{"compound": "GaAl2BAs4", "space_group": "R3m", "method": "HSE12", "calculated largest gap near EF [eV]": 1.201, "calculated energy separation between the highest filled and lowest empty states [eV]": 1.201}
{"compound": "Ti2Fe3Pt4", "space_group": "C2/m", "method": "r²SCAN", "Ti 3d PDOS at EF (states/eV/Ti atom)": 0.82, "Fe 3d PDOS at EF (states/eV/Fe atom)": 0.63, "Pt 5d PDOS at EF (states/eV/Pt atom)": 0.22}